crystal	symmetry	case	method	remark	result
cubic SrCaNi2H6	No. 225	-	PBEsol	-	formation energy -0.51 eV/atom
SrMo3Te3	P63/m	(10-10) surface	r2SCAN+rVV10	-	surface energy per unit area 0.47 J/m2
orthorhombic Ba3Sc2IrO9	No. 71	-	r2SCAN	without LO-TO splitting	ω_max(Γ) 763 cm⁻¹
RbK2LaCl6	R3	-	r2SCAN + SOC	-	valence-band spin splitting 18 meV; magnitude of the conduction-band spin splitting 4 meV